First-principles data

r2SCAN meta-GGA run on Ca1 Hf1 Pd2 (space group P4/mmm) finished: width of hyperbolic range = 0.00 eV, mean interband ε2 from 800 to 2500 nm = 31
r2SCAN meta-GGA run on Cu4 Ga2 Sc1 (space group R-3m) finished: width of hyperbolic range = 0.00 eV, mean interband ε2 from 800 to 2500 nm = 49
r2SCAN meta-GGA run on C1 Hf1 Sb1 Zr1 (space group P-6m2) finished: width of hyperbolic range = 0.00 eV, mean interband ε2 from 800 to 2500 nm = 28
r2SCAN meta-GGA run on AuSc5Se4 (space group I4/m) finished: width of hyperbolic range = 0.00 eV, mean interband ε2 from 800 to 2500 nm = 30
r2SCAN meta-GGA run on La3ScIr8 (space group R3m) finished: width of hyperbolic range = 0.00 eV, mean interband ε2 from 800 to 2500 nm = 64
r2SCAN meta-GGA run on Ag7 Mg2 Sb1 Sn2 (space group Cmmm) finished: width of hyperbolic range = 0.00 eV, mean interband ε2 from 800 to 2500 nm = 40
r2SCAN meta-GGA run on Cu1 In3 Ir2 La3 (space group P-62m) finished: width of hyperbolic range = 0.00 eV, mean interband ε2 from 800 to 2500 nm = 35
r2SCAN meta-GGA run on O8 Rh1 Sr1 V2 (space group P-3m1) finished: width of hyperbolic range = 0.31 eV, mean interband ε2 from 800 to 2500 nm = 1.6